PBEsol+DMFT run on Rh₄AuIn₃ [P4/mmm] finished: Sommerfeld constant = 10.712 mJ/(mol K²)